Simulation summary

KYNb6F18 (R3, no. 146) by r2SCAN => zz component of the K electric-field-gradient tensor in its principal axis system -0.175 ×10²¹ V/m², ηQ(K) 0.00, K quadrupolar coupling constant CQ (absolute value) 0.256 MHz, highest nuclear quadrupole resonance frequency of potassium 0.128 MHz, zz component of the Y electric-field-gradient tensor in its principal axis system -1.99 ×10²¹ V/m², ηQ(Y) 0.00
BaCuIrO5 (C2/c, no. 15) by r²SCAN+U => zz component of the Ba electric-field-gradient tensor in its principal axis system 14.1 ×10²¹ V/m², ηQ(Ba) 0.21, Ba quadrupolar coupling constant CQ (absolute value) 80.7 MHz, highest nuclear quadrupole resonance frequency of barium 40.6 MHz, zz component of the Cu electric-field-gradient tensor in its principal axis system -16.7 ×10²¹ V/m², ηQ(Cu) 0.06
V2CrGe6 (C222, no. 21) by r2SCAN => zz component of the V electric-field-gradient tensor in its principal axis system 0.77 ×10²¹ V/m², ηQ(V) 0.26, V quadrupolar coupling constant CQ (absolute value) 0.964 MHz, highest nuclear quadrupole resonance frequency of vanadium 0.205 MHz, zz component of the Cr electric-field-gradient tensor in its principal axis system 0.52 ×10²¹ V/m², ηQ(Cr) 0.85
Y3Si2S8Br (C2/c, no. 15) by r2SCAN => zz component of the Si electric-field-gradient tensor in its principal axis system -1.05 ×10²¹ V/m², ηQ(Si) 0.15, zz component of the Br electric-field-gradient tensor in its principal axis system -12.1 ×10²¹ V/m², ηQ(Br) 0.35, Br quadrupolar coupling constant CQ (absolute value) 90.7 MHz, highest nuclear quadrupole resonance frequency of bromine 46.2 MHz
Zn7Ga12Al (R-3, no. 148) by r2SCAN => zz component of the Al electric-field-gradient tensor in its principal axis system 1.27 ×10²¹ V/m², ηQ(Al) 0.00, Al quadrupolar coupling constant CQ (absolute value) 4.49 MHz, highest nuclear quadrupole resonance frequency of aluminum 1.35 MHz
Ta2Ni3Pt4 (C2/m, no. 12) by r2SCAN => zz component of the Ta electric-field-gradient tensor in its principal axis system 9.82 ×10²¹ V/m², ηQ(Ta) 0.70, Ta quadrupolar coupling constant CQ (absolute value) 753 MHz, highest nuclear quadrupole resonance frequency of tantalum 153 MHz
C6H4ClIO2S (P21/c, no. 14) by r²SCAN+rVV10 => zz component of the S electric-field-gradient tensor in its principal axis system 7.03 ×10²¹ V/m², ηQ(S) 0.05, S quadrupolar coupling constant CQ (absolute value) 11.8 MHz, highest nuclear quadrupole resonance frequency of sulfur 5.90 MHz, zz component of the I electric-field-gradient tensor in its principal axis system 119 ×10²¹ V/m², ηQ(I) 0.16
Ti2Ni2Ir2GaAl (P-4m2, no. 115) by r2SCAN => zz component of the Ni electric-field-gradient tensor in its principal axis system -5.07 ×10²¹ V/m², ηQ(Ni) 0.12, Ni quadrupolar coupling constant CQ (absolute value) 19.9 MHz, highest nuclear quadrupole resonance frequency of nickel 9.95 MHz, zz component of the Ga electric-field-gradient tensor in its principal axis system 2.46 ×10²¹ V/m², ηQ(Ga) 0.00
TlHgAlCl4 (C2/m, no. 12) by r²SCAN+rVV10 => zz component of the Tl electric-field-gradient tensor in its principal axis system -6.39 ×10²¹ V/m², ηQ(Tl) 0.70, zz component of the Al electric-field-gradient tensor in its principal axis system 0.43 ×10²¹ V/m², ηQ(Al) 0.78, Al quadrupolar coupling constant CQ (absolute value) 1.52 MHz, highest nuclear quadrupole resonance frequency of aluminum 0.417 MHz
perovskite LaErO3 by r2SCAN => zz component of the La electric-field-gradient tensor in its principal axis system -15.5 ×10²¹ V/m², ηQ(La) 0.49, La quadrupolar coupling constant CQ (absolute value) 77.0 MHz, highest nuclear quadrupole resonance frequency of lanthanum 16.1 MHz
Sc2Cu3 (Cmce, no. 64) by r2SCAN => zz component of the Sc electric-field-gradient tensor in its principal axis system -1.41 ×10²¹ V/m², ηQ(Sc) 0.33, Sc quadrupolar coupling constant CQ (absolute value) 7.48 MHz, highest nuclear quadrupole resonance frequency of scandium 1.59 MHz
Sr2AgAu6Zn (C2/m, no. 12) by r2SCAN => zz component of the Sr electric-field-gradient tensor in its principal axis system 0.76 ×10²¹ V/m², ηQ(Sr) 0.15, Sr quadrupolar coupling constant CQ (absolute value) 5.61 MHz, highest nuclear quadrupole resonance frequency of strontium 0.933 MHz, zz component of the Ag electric-field-gradient tensor in its principal axis system -12.7 ×10²¹ V/m², ηQ(Ag) 0.46
Sr2RhPdH6 (I4/mmm) by r2SCAN => zz component of the Sr electric-field-gradient tensor in its principal axis system -0.50 ×10²¹ V/m², ηQ(Sr) 0.00, Sr quadrupolar coupling constant CQ (absolute value) 3.70 MHz, highest nuclear quadrupole resonance frequency of strontium 0.617 MHz, zz component of the Pd electric-field-gradient tensor in its principal axis system 2.59 ×10²¹ V/m², ηQ(Pd) 0.00
Li2Ga3SbO8 (R-3m, no. 166) by r2SCAN => zz component of the Li electric-field-gradient tensor in its principal axis system -0.038 ×10²¹ V/m², ηQ(Li) 0.00, Li quadrupolar coupling constant CQ (absolute value) 0.037 MHz, highest nuclear quadrupole resonance frequency of lithium 0.019 MHz, zz component of the Ga electric-field-gradient tensor in its principal axis system -6.06 ×10²¹ V/m², ηQ(Ga) 0.59
Cr2Ni6Ru (C2/m, no. 12) by r2SCAN => zz component of the Cr electric-field-gradient tensor in its principal axis system -0.89 ×10²¹ V/m², ηQ(Cr) 0.39, Cr quadrupolar coupling constant CQ (absolute value) 3.24 MHz, highest nuclear quadrupole resonance frequency of chromium 1.66 MHz, zz component of the Ru electric-field-gradient tensor in its principal axis system -5.09 ×10²¹ V/m², ηQ(Ru) 0.34
Ca2Ni4AsP3 (P-4m2) by r2SCAN => zz component of the Ca electric-field-gradient tensor in its principal axis system 0.75 ×10²¹ V/m², ηQ(Ca) 0.06, Ca quadrupolar coupling constant CQ (absolute value) 0.740 MHz, highest nuclear quadrupole resonance frequency of calcium 0.158 MHz, zz component of the As electric-field-gradient tensor in its principal axis system -15.6 ×10²¹ V/m², ηQ(As) 0.00